Computed values

Within r2SCAN, the neutral tin vacancy in SnMoO4 [I4_1md] (μ_Sn at the Sn-rich limit) is found to have a formation enthalpy of 2.4 eV.

The neutral hafnium vacancy in Hf7TiO16 [P1] (under Hf-rich growth conditions, 1a site at x = 0.97, y = 0.99, z = 0.49) was studied in r2SCAN, where its formation enthalpy equals 15.1 eV.

Within HSE06, the neutral titanium vacancy in TiNbAlN [P-6m2] (32-site supercell, all Δμ = 0 relative to the elemental phases) (remark: doubtful: it includes the strain energy of another functional's geometry) is found to have a formation enthalpy of 3.1 eV.

The neutral selenium vacancy (site 4 of 4) in HfPt3Se8 [P-3m1] (36-site supercell, all Δμ = 0 relative to the elemental phases) was studied in SOGGA (remark: doubtful: it includes the strain energy of another functional's geometry), where its formation enthalpy equals 2.0 eV.

Within BEEF-vdW, a neutral Pd vacancy (site 1 of 4) in MoPd9Ag2 [P4/mmm] (24-atom cell, from the pure elements) (remark: doubtful: it includes the strain energy of another functional's geometry) is found to have a formation enthalpy of 1.3 eV.

Within HSE06, the neutral gallium vacancy in Ga2Al [P4/mmm] (Ga-rich limit, 54-atom supercell) (remark: doubtful: it includes the strain energy of another functional's geometry) is found to have a formation enthalpy of 0.3 eV.

The neutral oxygen vacancy in corundum (Al2O3) (μ_O at the O-rich limit) was studied in r2SCAN, where its formation enthalpy equals 7.5 eV.

The neutral ruthenium vacancy (site 1 of 3) in Ru3CuAl4 [P4/mmm] (32-site supercell, all Δμ = 0 relative to the elemental phases) was studied in r2SCAN, where its formation enthalpy equals 1.5 eV.